Computed values

When CsCrSnCl6 (cesium chromium tin chloride) in P312, #149 is calculated with r2SCAN+U+rVV10, the energy above hull is 82 meV/atom, the density is 2.85 g/cm³ and the formation energy with spin-orbit coupling is -1.486 eV/atom.
We ran r2SCAN on the K-Na compound KNa11 in P6/mmm, #191 and found that its colour CIELAB (L*) is 98, its colour CIELAB (a*) is 0.00, its colour CIELAB (b*) is 1 and its colour CIELAB (C*) is 1.